Simulation summary

Task: estimate the r2SCAN+rVV10 result for CsHgCl3 (cesium mercury chloride) (P32, #145).
Answer: G 8.2 GPa, E 21.3 GPa, Poisson's ratio σ 0.30, theoretical density 4.74 g/cc, bulk modulus (K) 17.8 GPa and universal anisotropy 0.75

Task: estimate the DFT-r2SCAN result for SrCa5O6 (strontium calcium oxide) (C2/m, #12).
Answer: G 76.3 GPa, E 186 GPa, Poisson's ratio σ 0.22, theoretical density 3.70 g/cc, bulk modulus (K) 112 GPa and universal anisotropy 0.01

Q: What does DFT-r2SCAN give for Ta2Ni8Cu2Zn5Al3 (R3m, #160)?
A: The G is 48 GPa.

Q: What does DFT-r2SCAN give for τ-boride Co21Al2B6?
A: The G is 93 GPa and the E is 245 GPa.

Experiment gives Sr3GaSb3 (P21/c) a shear modulus of 22.3 GPa (speed of sound), a density of 4.92 g/cm³ (monoclinic, from X-ray cell) and a bulk modulus of 39.4 GPa (speed of sound).
Q: What does r2SCAN+rVV10 give for Sr3GaSb3 (strontium gallium antimonide) (P21/c, #14)?
A: The G is 23.9 GPa, the E is 59.7 GPa, the Poisson's ratio σ is 0.25, the theoretical density is 4.93 g/cc, the bulk modulus (K) is 39.3 GPa and the universal anisotropy is 0.18.

Q: What does DFT-r2SCAN give for Mg2NiF6 (magnesium nickel fluoride) (P42/mnm, #136)?
A: The G is 51 GPa and the E is 132 GPa.

Task: estimate the DFT-r2SCAN result for Hf4Co4Si7 (I4/mmm).
Answer: G 132 GPa, E 325 GPa, Poisson's ratio σ 0.23, theoretical density 9.32 g/cc, bulk modulus (K) 198 GPa and universal anisotropy 0.07

Experiment gives Pr2O3 (Ia-3) a density of 6.34 g/cm³ (bixbyite).
Q: What does DFT-r2SCAN give for Pr2O3 (Ia-3)?
A: The G is 49.8 GPa, the E is 132 GPa, the Poisson's ratio σ is 0.33, the theoretical density is 6.13 g/cc, the bulk modulus (K) is 128 GPa and the universal anisotropy is 0.16.

Task: estimate the DFT-r2SCAN result for uranyl divanadate (P21/c, #14).
Answer: G 21 GPa and E 55 GPa

Q: What does DFT-r2SCAN give for SrZn2Al2 (I4/mmm)?
A: The G is 30.5 GPa, the E is 77.7 GPa, the Poisson's ratio σ is 0.27, the theoretical density is 4.30 g/cc, the bulk modulus (K) is 57.1 GPa and the universal anisotropy is 0.32.

Task: estimate the DFT-r2SCAN result for SrNiRuGa2 (I-4m2).
Answer: G 40.7 GPa, E 102 GPa, Poisson's ratio σ 0.25, theoretical density 6.84 g/cc, bulk modulus (K) 67.0 GPa and universal anisotropy 0.36

Q: What does DFT-r2SCAN give for Ca3OSe2 (C2/c)?
A: The G is 28.7 GPa, the E is 72.7 GPa, the Poisson's ratio σ is 0.27, the theoretical density is 3.48 g/cc, the bulk modulus (K) is 49.9 GPa and the universal anisotropy is 0.47.